{"compound": "orthorhombic YNH₁₅B₃", "space_group": "Cmc2₁, No. 36", "system": "hole carriers", "method": "r²SCAN + spin-orbit coupling", "Seebeck coefficient at 900 K (doping 1e+18 per cm³) [μV/K]": 808, "Seebeck coefficient at 900 K (doping 1e+19 per cm³) [μV/K]": 610, "Seebeck coefficient at 900 K (doping 1e+20 per cm³) [μV/K]": 412, "Seebeck coefficient at 900 K (doping 1e+21 per cm³) [μV/K]": 219}
{"compound": "orthorhombic Zn₃Ba", "space_group": "Pmmn, No. 59", "method": "r²SCAN", "interband ε2 (3 eV)": 12, "interband ε2 (5 eV)": 3.6}
{"compound": "monoclinic W₄Y₅LaSb₂O₂₄", "space_group": "P2, No. 3", "method": "r²SCAN", "density [g/cm³]": 6.92, "cohesive energy [eV/atom]": 6.51}
{"compound": "Y4Ru7Ge6", "space_group": "Im-3m", "method": "r²SCAN", "permittivity at 633 nm (ε1)": 3.1, "permittivity at 633 nm (ε2)": 27}